DFT results

rev-vdW-DF2 gives Sn5Ge3O8 in P4mm (-1.2% biaxial strain in the (001) plane) a hole eff. mass (directional harmonic avg.) of 2.648 m_e, a total energy per atom referenced to zero strain of 3.083 meV per atom and a ⟨σ∥⟩ (tension positive) of -2.314 GPa.
DFT (PBEsol) gives Cs2Cd2SSe2 in C2/m a theoretical lowest direct band-gap energy E_dir of 1.359 eV.
r2SCAN meta-GGA gives the Hf-Ti-Pd compound HfTi5Pd6 in Cmmm a (ρλ)_max (worst transport axis) of 11.6 ×10⁻¹⁶ Ω m² and a degree of spin polarization of the current of 5 %.
DFT-LDA gives C15 Cr2Zr in Fd-3m an E_form of -0.03 eV/atom.